Calculated properties

r²SCAN+U+rVV10 gives the (013) surface of BaY2NiO5 (space group Immm) (remark: from the mean of two faces 0.6 eV apart; about 1.0 eV more on a face of like energy) a surface electron affinity at the semilocal level of 1.94 eV and a semilocal ionisation potential IP = E$_{vac}$ − E$_V$ of 4.56 eV.
r²SCAN+rVV10 gives the (10-10) surface of Cd5Te4Se (space group P3m1) a surface electron affinity at the semilocal level of 4.65 eV and a semilocal ionisation potential IP = E$_{vac}$ − E$_V$ of 5.48 eV.
r²SCAN+rVV10 predicts that the (21$\bar{3}$4) face of Sr$_3$MoO$_6$ (space group R$\bar{3}$) (remark: about 0.5 eV less on a face of like energy) has a surface electron affinity at the semilocal level of 2.14 eV and a semilocal ionisation potential IP = E$_{vac}$ − E$_V$ of 5.04 eV.
r²SCAN+rVV10 predicts that the (110) face of ZnMnSi$_2$O$_6$ (space group C2/c) (remark: about 0.6 eV less on a face of like energy) has a surface electron affinity at the semilocal level of 3.62 eV and a semilocal ionisation potential IP = E$_{vac}$ − E$_V$ of 5.83 eV.